Formula; Space group; System; Method; Remark; Result
Ca5Mg4; C2/m; -; r²SCAN; -; maximum ρλ over the transport axes 19.4 ×10⁻¹⁶ Ω m²
SrAuP; P-6m2; -; PET-OMat-S (machine-learned potential); without LO-TO splitting; highest-frequency Γ mode without LO–TO splitting 201 cm-1
NaSbP2S6; P2_1, No. 4; mobile electrons; r2SCAN + SOC; -; "Seebeck coefficient (1e+18 cm⁻³ doping, 600 K) -690 μV/K; Seebeck coefficient (1e+19 cm⁻³ doping, 600 K) -492 μV/K; Seebeck coefficient (1e+20 cm⁻³ doping, 600 K) -295 μV/K; Seebeck coefficient (1e+21 cm⁻³ doping, 600 K) -106 μV/K"
Al4Au8La; I4/mmm, No. 139; -; r²SCAN; -; ΔHf -0.51 eV per atom
Ag2YLa2; P4/mbm, No. 127; -; r²SCAN; -; "400–700 nm absorption cross section per volume of a sphere in water in the small-particle limit 31 μm²/μm³; 700–1350 nm absorption cross section per volume of a sphere in water in the small-particle limit 5.0 μm²/μm³"
Ba3FeO5; Pnma; -; r2SCAN+U; -; bulk modulus K 66 GPa
C7H5LaO7S; P-1, No. 2; -; r2SCAN+rVV10 shifted to the HSE06 gap; -; "long-wavelength index of refraction 1.80; high-frequency dielectric constant 3.24; n(589 nm) 1.85; birefringence Δn at long wavelengths 0.324; optical birefringence at 589 nm 0.374; reciprocal dispersive power 23"
La4Ca2As3N2; I4/mmm, No. 139; -; r2SCAN+rVV10; -; "average Bader volume per Ca atom 16.0 Å³; average Bader volume per La atom 22.1 Å³; average Bader volume per As atom 42.5 Å³; average Bader volume per N atom 17.4 Å³"
Mg3MnO4; Pmmm; -; r2SCAN+U; -; "electron occupation of the 3d subshell per manganese atom 5.2; band center ε_3d − E_VBM of occupied Mn states -2.60 eV; electron occupation of the 2p subshell per oxygen atom 5.5; band center ε_2p − E_VBM of occupied O states -3.90 eV"
VCa2F8; C2/m, No. 12; -; r2SCAN+U; -; "mean net atomic charge of Ca from Bader analysis 1.71 e; mean net atomic charge of V from Bader analysis 2.46 e; mean net atomic charge of F from Bader analysis -0.73 e"
CaGdCuTeSe2; Cmcm; -; r2SCAN+rVV10; -; "energy above the ground-state hull 47 meV/atom; cohesive energy Ec 4.67 eV per atom; ρ_calc 5.91 g/cm3; energy of formation including the spin-orbit interaction -1.579 eV per atom"
Pm-3m RbCaF3(110)/Cc Cu2GeSe3(010), fit 2; -; -; r2SCAN+rVV10; -; "interfacial work of separation 0.611 J m⁻²; minimum distance across the interface d_min 1.86 Å; dipole-induced potential shift at the interface -0.991 eV"
InAs1−xPx (x = 0.6875)/InP, pseudomorphic on InAs0.25P0.75(001); -; -; HSE06 + SOC; -; "conduction band offset of the second layer with respect to the first layer 0.143 eV; valence band offset of the first layer with respect to the second layer 0.142 eV; calculated energy gap of the first layer 1.010 eV; calculated energy gap of the second layer 1.295 eV"
Co2MoNb2Ta; Fmm2, No. 42; -; rVV10; -; ΔHf -0.15 eV per atom
hafnium diselenide; R-3m, No. 166; hole-type charge carriers; HSE06 + SOC; -; maximum PF/τ at 300 K with a Seebeck coefficient of at least 100 μV/K in magnitude 4.8 ×10¹⁰ W/(m K² s)
PdMn4Zr5; P4/mmm, No. 123; -; r²SCAN; -; net spin moment 0.00 Bohr magnetons per atom
half-Heusler SnPtZr; -; -; r²SCAN; signs depend on the cell's orientation; second-order nonlinear coefficient d14 -53.2 pm/V
C4H6ClLiN2; Pca21; holes; HSE06 + SOC; -; "Seebeck coefficient (1e+18 cm⁻³ doping, 600 K) 740 μV/K; Seebeck coefficient (1e+19 cm⁻³ doping, 600 K) 542 μV/K; Seebeck coefficient (1e+20 cm⁻³ doping, 600 K) 342 μV/K; Seebeck coefficient (1e+21 cm⁻³ doping, 600 K) 133 μV/K"
Al2GaLa2Ge(11-20) slab; P-6m2, No. 187; 8.6 Å film; optB88-vdW; doubtful: it includes the strain energy of another functional's geometry; γ_surf 1.26 J m⁻²
Nb4S5; R3m; -; r2SCAN+rVV10; -; "ρ_calc 5.84 g/cm3; energy relative to the most stable decomposition products 61 meV/atom; cohesive energy Ec 5.94 eV per atom; DOS at EF 0.57 per eV per atom"
V3Nb13; Amm2, No. 38; -; r²SCAN; -; ΔHf 0.02 eV per atom
Cs3Ag2AuCl6; C2/m; -; r²SCAN; -; calculated electronic band gap 3.92 eV
PtSi2; Pnnm; -; r²SCAN; -; "rigidity modulus 80 GPa; Young's modulus 205 GPa"
Ba2Sr2Mg4SiGe3; I4mm; -; HSE06; -; cell volume per atom 27.5 Å³ per atom
Sr3GaRhO6; R-3c; -; r²SCAN; -; specific heat cv at 298 K 0.424 J g⁻¹ K⁻¹
Sr2Pd4SbAs3; P-4m2; -; r²SCAN; metallic, and in good metals electrons carry most of the heat; "K/G 3.48; speed of longitudinal sound waves 4.11 km/s; transverse elastic wave velocity vt 1.87 km/s; average speed of sound 2.11 km/s; θD 229 K; minimal lattice thermal conductivity (k_min) 0.58 W/m-K"
K2MnCr2S6; C2/m; -; r²SCAN; without scattering by spins; "r2SCAN-BTE κl ∥ a at 300 K 6.26 W/m-K; b-axis lattice thermal conductivity at 300 K from the Boltzmann transport equation with r2SCAN 5.49 W/m-K; lattice thermal conductivity κL in the c direction at 300 K from the phonon BTE with the r2SCAN functional 2.05 W/m-K; isotopically pure average lattice thermal conductivity at 300 K (r2SCAN, BTE) 4.53 W/m-K; r2SCAN-BTE phonon thermal conductivity at 300 K, maximised over all directions 6.26 W/m-K"
Ti2AgLaO6(01-18) slab; R32, No. 155; -; r²SCAN; -; γ_surf 1.06 J m⁻²
Zn2AgLa3; P4/mmm, No. 123; -; r²SCAN; -; "nearest-neighbour bond length d(La–Zn) 3.23 Å; nearest-neighbour bond length d(La–Ag) 3.32 Å"
Zr5SrO11; Cmcm, No. 63; -; r²SCAN; -; bulk modulus K 158 GPa
Mo3W4; C2/m, No. 12; -; EAM (force field); -; cell volume per atom 15.9 Å³ per atom
BeRb2SiO4; Fddd, No. 70; -; r2SCAN shifted to the HSE06 gap; -; "refractive index na at 589 nm 1.58; n (E ∥ b, λ = 589 nm) 1.58; index of refraction along c at a wavelength of 589 nm 1.57"